With DD-RSH-CAM, we obtain for the Cu interstitial in thallous formate (TlHCO2) (Pnna) (remark: further charges may be stable) a (+2/+1) level relative to the valence band maximum of 2.27 eV, a (+2/+1) level's depth below the conduction band minimum of 3.55 eV, a (+1/0) level relative to the valence band maximum of 4.43 eV, a (+1/0) level's depth below the conduction band minimum of 1.39 eV, a (0/−1) level relative to the valence band maximum of 4.48 eV and a (0/−1) level's depth below the conduction band minimum of 1.34 eV.

Calculations on DyTiO3Cl (C2/m) with r2SCAN+rVV10 yield an average volume per atom of 14.7 Å³/atom.

Calculations on Zr6TiSb2 (P-62m) with DFT-r2SCAN yield a bulk modulus B_0 of 106 GPa.

Calculations on C31H41ClCuN5O (P1) with DFT-HSE06 yield a theoretical direct gap E_g^dir of 3.10 eV and a theoretical fundamental gap including spin–orbit effects of 3.05 eV.

With PET-OMAD-S (machine-learned potential), we obtain for Sr6SnO8 (Fm-3m) a bulk modulus B_0 of 89 GPa.

Calculations on Ca3Au2Sn (P4/mmm) with DFT-r2SCAN yield a reflectivity (450 nm) of 47 %, a reflectivity (550 nm) of 55 %, a reflectivity (633 nm) of 72 % and a reflectivity (650 nm) of 73 %.

With BEEF-vdW, we obtain for Ti2MoCu (P4/mmm) a theoretical band gap E_g of 0.00 eV.

Calculations on Ba2Pd6SiB (R-3m) with DFT-r2SCAN yield an average volume per atom of 19.1 Å³/atom.